When Cd2 O5 Zn3 in Imm2, No. 44 is calculated with PBEsol, the volume of the conventional unit cell is 267.9 Å³ and the number of formula units Z is 2. When Nb6AlGa in Pm-3 is calculated with r2SCAN, the unit cell volume (8 atoms) is 138.4 Å³ and the volume per atom is 17.29 Å³. We ran PBE on C1 Hf2 in P4<sub>2</sub>/mnm, No. 136 and found that its volume of the conventional unit cell (6 atoms) is 98.62 Å³. When orthorhombic PtSi in Pnma is calculated with AM05, the unit cell volume is 118.7 Å³ and the number of atoms in the cell is 8.